Calculated properties

With r2SCAN+D4, we obtain for GaGe2Si15Te2 in Cmc21 a barrier height for layer gliding of 0.85 meV/Å^2. With r2SCAN+rVV10, we obtain for Ge2Te3 in R-3 a barrier height for layer gliding of 5.81 meV/Å^2 and an interlayer sliding barrier (at the harder gap if there are two) of 5.81 meV/Å^2. With r2SCAN+rVV10, we obtain for MgBr2 in P-3m1 a barrier height for layer gliding of 0.96 meV/Å^2 and an interlayer sliding barrier (at the harder gap if there are two) of 0.96 meV/Å^2. Calculations on Na2ReBr6 in R-3 with r2SCAN+rVV10 yield a barrier height for layer gliding of 2.66 meV/Å^2 and an interlayer sliding barrier (at the harder gap if there are two) of 2.66 meV/Å^2. With r2SCAN+rVV10, we obtain for Sr4UN4 in C2/m a barrier height for layer gliding of 2.19 meV/Å^2 and an interlayer sliding barrier (at the harder gap if there are two) of 2.19 meV/Å^2.